Task: estimate the r2SCAN, harmonic, at constant volume result for NaCl-type scandium bismuthide (ScBi).
Answer: isochoric heat capacity at 298 K from r2SCAN harmonic lattice dynamics 48.0 J/(mol K)